| Crystal | Space group | Method | Occupation n_5p per Sn atom | Mean energy of the filled tin 5p states measured from the Fermi level [eV] |
|---|---|---|---|---|
| TaPd12Sn3 | P4/mmm | r²SCAN | 2.4 | -4.53 |